DFT results

Within TM, Si4GeC3 (P-43m) is found to have a calculated band gap of 0.00 eV. Within PBE0, pyrite-type SiN2 is found to have a calculated band gap of 7.50 eV. Within HSE, RbV(SO4)2 (R-3) is found to have a calculated band gap of 3.32 eV. Within r²SCAN, Gd3Se4O12F (P6_3mc) is found to have a calculated band gap of 4.34 eV. In experiments on YbKSiS4 (monoclinic), the band gap is 2.34 eV (single crystal). YbKSiS4 (P2_1) was studied in vdW-DF2, where its calculated band gap equals 0.00 eV. Within HSE, La7GeN5 (Cmcm) is found to have a calculated band gap of 0.00 eV. Within r2SCAN+D3(BJ), Sr2Li2AsPO8 (Amm2) is found to have a calculated band gap of 4.46 eV. Within evGW0@r2SCAN, MgPbSn2Te4 (magnesium lead tin telluride) (P2/m) is found to have a calculated band gap of 0.26 eV. Within HSE, intermetallic CaCuNiGa2 (I-4m2) is found to have a calculated band gap of 0.00 eV. Experiment gives PtGe2 (Pnnm) a band gap of 0 eV (metallic, no gap). Within HSE, platinum digermanide (Fm-3m) is found to have a calculated band gap of 0.00 eV. Within HSE, Ba2YBiO6 (barium yttrium bismuth oxide) (R-3) is found to have a calculated band gap of 3.89 eV. ScSb2 (scandium antimonide) (P4/nmm) was studied in AM05, where its calculated band gap equals 0.00 eV. GdClF2 (Cmcm) was studied in HSE, where its calculated band gap equals 6.43 eV. Ge2TaNb3Te8 (P1) was studied in HSE, where its calculated band gap equals 0.22 eV. Rh2PdAuNi4Ge4 (I4mm) (+1.6% biaxial strain in the (001) plane) was studied in GGA-PBEsol, where its calculated band gap equals 0.00 eV. Within optB88-vdW, VSeTe (P3m1) is found to have a calculated band gap of 0.00 eV. Within HSE, La3BiSb2 (lanthanum bismuth antimonide) (Immm) is found to have a calculated band gap of 0.00 eV. Within DFT-LDA, La2MnAlO6 (lanthanum manganese aluminum oxide) (R-3) is found to have a calculated band gap of 0.00 eV. PNO4 (P2_1) was studied in r2SCAN+rVV10, where its calculated band gap equals 2.11 eV. Within HSE06+D3, carbonyl sulfide (R3m) (at p = 1 GPa) is found to have a calculated band gap of 5.95 eV. copper hydrogen phosphate (R-3) was studied in r²SCAN, where its calculated band gap equals 1.64 eV. Within HSE, AgAlB4 (silver aluminum boride) (P6/mmm) is found to have a calculated band gap of 0.00 eV. Within HSE, Ba2Cu2BiSb (barium copper bismuth antimonide) (P-4m2) is found to have a calculated band gap of 0.35 eV. Ge3TiO8 (P2/m) (keeping the Ge3SiO8 lattice) was studied in MS2, where its calculated band gap equals 2.00 eV. K3SiS3 (C2/m) was studied in HSE, where its calculated band gap equals 4.01 eV. Experiment gives unstrained HfSiO4 (amorphous) a band gap of 6.0 eV. hafnium silicate (F-43m) (+2.4% axial strain along [110] at fixed cross-section) was studied in DD-RSH-CAM, where its calculated band gap equals 9.44 eV. Experimentally, ZnTiO3 (R-3) has a band gap of 3.1 eV. LN-type zinc metatitanate was studied in HSE, where its calculated band gap equals 4.57 eV. Within HSE, La3Sc2Ga3O12 garnet is found to have a calculated band gap of 5.02 eV. Bi6Zn2Ru8O27 (bismuth zinc ruthenium oxide) (C2) was studied in HSE, where its calculated band gap equals 1.01 eV. Within rSCAN, intermetallic V6WMo (Amm2) is found to have a calculated band gap of 0.00 eV. Within r2SCAN+U, TlCeCdBr6 (P-31c) is found to have a calculated band gap of 2.13 eV. intermetallic Sc5AuCu4 (P4/mmm) was studied in GGA-PBEsol, where its calculated band gap equals 0.00 eV.